First-principles data

With PBEsol, we obtain for AlB2-type ZrB2 in P6/mmm, hexagonal a unit cell volume of 30.27 Å³ and a number of formula units Z of 1.

With LAK, we obtain for InCsS2 in R-3m, rhombohedral a conventional cell volume (hexagonal axes) of 334.5 Å³ and a number of formula units Z of 3.

Calculations on In8AsPSb6 in Imm2, orthorhombic with PBE yield a unit-cell volume of 1097 Å³ and a number of formula units Z of 2.

Calculations on Li2Sn2TeSe2 in R-3m with r2SCAN+rVV10 yield a cell volume (hexagonal axes, 21 atoms) of 521.0 Å³.